Simulation summary

crystal & symmetry & method & PDOS(E$_F$) of nickel 3d orbitals per eV per atom of Ni & PDOS(E$_F$) of aluminum 3p orbitals per eV per atom of Al & PDOS(E$_F$) of germanium 4s orbitals per eV per atom of Ge & PDOS(E$_F$) of germanium 4p orbitals per eV per atom of Ge \\
\hline
Ni$_9$AlGe$_2$ & P4/mmm & r2SCAN & 0.73 & 0.050 & 0.016 & 0.073 \\